Simulation summary

Calculations on a film of Sc on a-ZrO₂ with r²SCAN with HSE06 band edges (remark: a learned potential made the glass; doubtful) yield an E_F − E_v at the interface of 4.269 eV. Calculations on a film of Rh₃Zn on a-ZrO₂ with r²SCAN with HSE06 band edges (remark: a learned potential made the glass; doubtful) yield an E_F − E_v at the interface of 3.395 eV. With r²SCAN with HSE06 band edges, we obtain for a film of crystalline Mo₃TiC₄ on a-ZrO₂, with 7 O/nm² at the interface (remark: a learned potential made the glass; doubtful) an E_F − E_v at the interface of 3.542 eV. Calculations on a film of crystalline Tl on a-ZrO₂, with 2 O/nm² at the interface with r²SCAN with HSE06 band edges (remark: a learned potential made the glass; doubtful) yield an E_F − E_v at the interface of 3.213 eV.